Q: What does DFT-r2SCAN give for 189Os Mössbauer spectroscopy of Cs1 H6 Li1 Os1 [#8]?
A: The osmium isomer shift δ_IS (rel. to Ir-189 source) is 0.34 mm/s.

Task: estimate the DFT-r2SCAN result for the 189Os Mössbauer spectrum of Li4GaOsO6 [C2].
Answer: osmium isomer shift δ_IS (rel. to Ir-189 source) -0.21 mm/s

Task: estimate the DFT-r2SCAN result for the 189Os Mössbauer spectrum of CaNiOs2O8 [Cmmm].
Answer: osmium isomer shift δ_IS (rel. to Ir-189 source) -1.09 mm/s

Task: estimate the DFT-r2SCAN result for 189Os Mössbauer spectroscopy of Ag3 F6 I2 Os1 [#12].
Answer: osmium isomer shift δ_IS (rel. to Ir-189 source) 0.26 mm/s